DFT results

H₄HgK₂Zn (space group I-42m, No. 121)
functional: HSE
theoretical least direct gap: 3.93 eV
theoretical band gap with spin-orbit coupling: 3.43 eV

YAlTiO5 (space group Pbam)
functional: HSE
theoretical least direct gap: 5.26 eV
theoretical band gap with spin-orbit coupling: 5.21 eV

SrZnCl4 (space group I41/a)
functional: GW (G₀W₀@r2SCAN)
theoretical least direct gap: 7.55 eV
quasiparticle weight at valence top: 0.80
quasiparticle weight at conduction bottom: 0.85
theoretical band gap with spin-orbit coupling: 7.52 eV
theoretical least direct gap with spin-orbit coupling: 7.52 eV

TmFeO3 (space group P63cm)
functional: HSE
remark: 4f levels left out
theoretical least direct gap: 3.05 eV

Sr2BeN2 (space group I4/mmm)
functional: HSE
theoretical least direct gap: 1.83 eV
theoretical band gap with spin-orbit coupling: 1.79 eV

Fr₂Hg₃Te₂ (space group C2/m, No. 12)
functional: r2SCAN+rVV10
theoretical least direct gap: 0.37 eV
theoretical band gap with spin-orbit coupling: 0.28 eV
theoretical least direct gap with spin-orbit coupling: 0.28 eV

TlNbV2O8 (space group P21/m)
functional: r²SCAN
theoretical least direct gap: 2.52 eV

Cl₂H₈N₂O₂Pt (space group P2₁/m, No. 11)
functional: HSE
theoretical least direct gap: 4.19 eV
theoretical band gap with spin-orbit coupling: 4.06 eV
theoretical least direct gap with spin-orbit coupling: 4.18 eV

I₃Li₆N (space group I4/m, No. 87)
functional: HSE
theoretical least direct gap: 3.74 eV
theoretical band gap with spin-orbit coupling: 3.58 eV
theoretical least direct gap with spin-orbit coupling: 3.64 eV

C₁₇H₁₉NO₃ (space group P2₁, No. 4)
functional: HSE
theoretical least direct gap: 3.13 eV
theoretical band gap with spin-orbit coupling: 3.11 eV

AsCl₆Cs₂Na (space group Fm-3m, No. 225)
functional: HSE
theoretical least direct gap: 4.14 eV
theoretical band gap with spin-orbit coupling: 3.93 eV

Br₆CsNiV (space group C2, No. 5)
functional: HSE
theoretical least direct gap: 2.62 eV